First-principles data

| formula | symmetry | method | result |
|---|---|---|---|
| orthorhombic NiS (nickel monosulfide) | Cmc2_1, orthorhombic | DFT (PBE) | conventional cell volume (Z = 4) 128.7 Å³ |
| ZrPtSe4 | P-3m1 | PBE+D3(BJ) | conventional cell volume 266.0 Å³; number of formula units Z 2 |